Simulation summary

PBE gives FePd2Pt [Fmmm, No. 69] (remark: another spin order may be lower) a magnetic moment of 3.99 μB per formula unit.
r2SCAN predicts that BaLaO2 [Fd-3m, No. 227] has a magnetic moment of 0.00 μB per formula unit.
r2SCAN gives Cr4InNiS8 [F-43m, No. 216] a magnetic moment of 0.00 μB per formula unit.
HSE06 gives LaO11Sr2Ta3 [Immm, No. 71] a magnetic moment of 0.00 μB per formula unit.
r2SCAN+rVV10 predicts that Cs2CaH2F2 [I4/mmm] has a magnetic moment of 0.00 μB per formula unit.
vdW-DF2 predicts that penroseite (NiSe2) (remark: in its own antiferromagnetic order) has a magnetic moment of 0.00 μB per formula unit.
r2SCAN gives HfNZr [P3m1, No. 156] a magnetic moment of 0.00 μB per formula unit.
r2SCAN gives Au2PdTa [Pmmn, No. 59] a magnetic moment of 0.00 μB per formula unit.
HSE06 gives Y6Pt2C [P21/c] a magnetic moment of 0.00 μB per formula unit.
r2SCAN gives Bi2Se3 [R-3c, No. 167] a magnetic moment of 0.00 μB per formula unit.
r2SCAN predicts that CrLi4Mn2P3 [Cmme, No. 67] has a magnetic moment of 0.00 μB per formula unit.
r2SCAN gives AlPb2Zr5 [I4/mcm, No. 140] (remark: the magnetic order is undecided) a magnetic moment of 0.7 μB per formula unit.
r2SCAN+U gives Cl6CsNpRb [P-31c, No. 163] a magnetic moment of 3.00 μB per formula unit.
PBE gives BaRu2Rh2B4 [P-4] a magnetic moment of 0.00 μB per formula unit.
PBE gives FeNiP [Pm, No. 6] (remark: another spin order may be lower) a magnetic moment of 1.11 μB per formula unit.
r2SCAN+rVV10 gives MoPNSe3 [C2/m] a magnetic moment of 0.00 μB per formula unit.
HSE06 predicts that InO6Sb3 [P-1, No. 2] has a magnetic moment of 0.00 μB per formula unit.
PBEsol gives CoNi3Pt3 [Imm2, No. 44] (remark: another spin order may be lower) a magnetic moment of 4.95 μB per formula unit.
r2SCAN predicts that O8Rh4Tc [R-3m, No. 166] (remark: the magnetic order is undecided) has a magnetic moment of 4.39 μB per formula unit.
PBEsol gives Cr3Si [Fm-3m, No. 225] (remark: another spin order may be lower) a magnetic moment of 0.80 μB per formula unit.
r2SCAN+rVV10 gives CsNpS2 [P6_3/mmc, No. 194] a magnetic moment of 4.0 μB per formula unit.
r2SCAN+rVV10 predicts that Zn2InNS2 [Cmc21] has a magnetic moment of 0.00 μB per formula unit.
r2SCAN+U gives BaFe2O3 [Immm, No. 71] a magnetic moment of 0.00 μB per formula unit.
PBEsol+SOC predicts that B2CFe3Sc6Zn3 [C2/m, No. 12] has a magnetic moment of 0.46 μB per formula unit.
r2SCAN gives Al4MgO8Zn [R3m, No. 160] a magnetic moment of 0.00 μB per formula unit.
HSE06+D3 predicts that NaO5V2 [Pmmn, No. 59] (remark: in its own antiferromagnetic order) has a magnetic moment of 0.00 μB per formula unit.
revTPSS predicts that Co2CuNi [Cmmm, No. 65] (remark: another spin order may be lower) has a magnetic moment of 3.96 μB per formula unit.
r2SCAN+rVV10 gives GaRhSb3Y [I4/mmm, No. 139] (remark: the magnetic order is undecided) a magnetic moment of 0.54 μB per formula unit.
r2SCAN gives NbRu6Ta [Fm-3m, No. 225] a magnetic moment of 0.00 μB per formula unit.
r2SCAN+U+rVV10 predicts that Cl3RbV [P6_3/mmc, No. 194] has a magnetic moment of 0.00 μB per formula unit.
r2SCAN predicts that MnNa2O4Si [Pc, No. 7] has a magnetic moment of 0.00 μB per formula unit.
r2SCAN+rVV10 predicts that S5Sn3 [P6_3/mmc, No. 194] has a magnetic moment of 0.00 μB per formula unit.